{"compound": "SrTiO3", "space_group": "R-3c", "system": "Ti on Sr's site, in the growth that favours it most", "method": "r²SCAN with HSE06 band edges", "remark": "further charges may be stable; By its imaginary polar vibration the perfect crystal would distort at 0 K, and these numbers are for the undistorted form", "formation energy at the VBM for charge state +2 [eV]": -4.48, "formation energy at the VBM for charge state +1 [eV]": -1.78}